First-principles data

1. rhombohedral HfCu8Au3 in R3m, No. 160: DFT (r2SCAN) electrons per atom (filled shells, Hf 5d) 3.2, band centre from the Fermi level (filled shells, Hf 5d) -3.18 eV, electrons per atom (filled shells, Cu 3d) 9.8, band centre from the Fermi level (filled shells, Cu 3d) -3.09 eV, electrons per atom (filled shells, Au 5d) 9.7, band centre from the Fermi level (filled shells, Au 5d) -4.82 eV